[DFT (r2SCAN)] tetragonal scandium gallium telluride (Sc5GaTe4) (I4/m) (remark: metallic, and in good metals electrons carry most of the heat): bulk over shear modulus = 1.64, longitudinal sound speed = 4.66 km/s, transverse sound speed = 2.70 km/s, mean sound speed = 3.00 km/s, Debye temperature = 306 K, minimum lattice thermal conductivity = 0.66 W/(m K)
[DFT (r2SCAN)] tetragonal strontium rhodium gallium germanide (SrRhGa4Ge2) (P4/mmm) (remark: metallic, and in good metals electrons carry most of the heat): bulk over shear modulus = 3.51, longitudinal sound speed = 4.09 km/s, transverse sound speed = 1.86 km/s, mean sound speed = 2.09 km/s, Debye temperature = 232 K, minimum lattice thermal conductivity = 0.60 W/(m K)
[DFT (r2SCAN)] tetragonal GeSi2Ti5 (I4/mcm) (remark: metallic, and in good metals electrons carry most of the heat): bulk over shear modulus = 1.53, longitudinal sound speed = 7.26 km/s, transverse sound speed = 4.29 km/s, mean sound speed = 4.75 km/s, Debye temperature = 567 K, minimum lattice thermal conductivity = 1.4 W/(m K)
[DFT (r2SCAN)] SrMg2(AsO4)2 (P-1): bulk over shear modulus = 1.69, longitudinal sound speed = 5.38 km/s, transverse sound speed = 3.09 km/s, mean sound speed = 3.43 km/s, Debye temperature = 437 K, minimum lattice thermal conductivity = 1.2 W/(m K)